DFT results

La2N (R-3m)
functional: r2SCAN+rVV10
interband ε2 (3 eV): 3.6
interband ε2 (5 eV): 6.3